Within hybrid DFT (HSE06), AgBr8CuGa2 (C2, no. 5) (at a pressure of 4.5 GPa) is found to have a calculated lowest direct bandgap of 3.457 eV.
Gd2H4S (R-3m, no. 166) was studied in DFT (r2SCAN), where its spacing between the uppermost valence band and the next one of like spin equals 1.42 eV.
Within hybrid DFT (HSE06), Al2As2In2NP (Amm2, no. 38) (remark: doubtful: it includes the strain energy of another functional's geometry) is found to have a mixing energy relative to Al4NPAs2 and In4NPAs2 in the Amm2 structure of -12.35 meV atom⁻¹.
Within DFT (r2SCAN), B2CoMn2 (Cmmm, no. 65) is found to have a total magnetic moment per atom of 1.39 μB/atom.
tellurite (O2Te) (at a pressure of 6 GPa) was studied in r2SCAN+D3(BJ), where its effective mass of electrons equals 0.50 m0.
Within hybrid DFT (HSE06), F replacing O next to Sn replacing Ga in monoclinic Ga2O3 is found to have an association energy (F(O)^+ + Sn(Ga)^+ → (F(O)–Sn(Ga))^2+, > 0 is attractive) of -0.77 eV and an association energy (F(O)^+ + Sn(Ga)^+ + 2 e⁻ → (F(O)–Sn(Ga))^0, > 0 is attractive) of 0.01 eV.
Within r2SCAN with HSE06's shift, amorphous Ge36Te27Se37 (at.%) (remark: a learned potential made the glass) is found to have a refractive index (1550 nm) of 3.193.
O4RhScZn (Imma, no. 74) was studied in DFT (r2SCAN), where its specific heat at constant volume at 298 K equals 0.476 J/(g K).